At the HSE level, HfTaCu (P4/nmm) (remark: doubtful: it includes the strain energy of another functional's geometry) shows an energy of formation of 0.09 eV/atom. According to r²SCAN, Ba3Cu2Si4 (C2/m) has a mean Bader basin volume (Ba) of 27.7 Å³, a mean Bader basin volume (Cu) of 20.3 Å³ and a mean Bader basin volume (Si) of 26.0 Å³. At the r²SCAN level, K2LiCoH6 (No. 164) shows a rms displacement along one axis at 298 K (K) of 0.149 Å, a rms displacement along one axis at 298 K (Li) of 0.138 Å, a rms displacement along one axis at 298 K (Co) of 0.112 Å and a rms displacement along one axis at 298 K (H) of 0.175 Å. According to r2SCAN+rVV10, Ca2ZnBiSb (No. 36) has a mean phonon frequency (Ca) of 156 cm-1, a mean phonon frequency (Zn) of 122 cm-1, a mean phonon frequency (Bi) of 73 cm-1 and a mean phonon frequency (Sb) of 112 cm-1.